With r²SCAN+U+rVV10, we obtain for TlMgTiBr6 in Cc a NN Ti–Br separation of 2.59 angstrom, a NN Mg–Br separation of 2.65 angstrom and a NN Tl–Br separation of 3.23 angstrom.